DFT-HSE06 predicts that BiSnBS4 (001) in P21 (terminated by Bi over S, from the bulk band edges) has a surface ionization energy of 5.20 eV.

r2SCAN+D3(BJ) predicts that MgV2O2F8 in C2/m (-1% biaxial strain in the (001) plane) has an energy relative to the unstrained cell of 1.076 meV/atom and a mean in-plane stress, positive in tension of -0.879 GPa.

DFT-r2SCAN predicts that CoAl on Ga2AsP(110) has an interface energy of 1.51 J/m².

DFT-r2SCAN predicts that Mn5Si in C2/m has a nearest neighbours (Mn–Mn) of 2.57 Å and a nearest neighbours (Mn–Si) of 2.58 Å.

r2SCAN+rVV10 predicts that hexagonal Ti2AlC (0001) deposited on orthorhombic Sb2Se3 (101) has a shortest distance across of 2.45 Å and an interface dipole of -0.365 eV.

DFT-r2SCAN predicts that ScHfCo2Al4 in Amm2 has a states at Fermi level with spin-orbit coupling of 0.60 per eV per atom and a cohesive energy with spin-orbit coupling of 4.72 eV/atom.

DFT-r2SCAN gives CaNb2O3(PO4)2 in C2/c a rms displacement along one axis at 298 K (Ca) of 0.091 Å, a rms displacement along one axis at 298 K (Nb) of 0.067 Å, a rms displacement along one axis at 298 K (P) of 0.067 Å and a rms displacement along one axis at 298 K (O) of 0.097 Å.

r2SCAN+U gives Fr3FeF6 in Fm-3m a volume of 22.4 Å³/atom.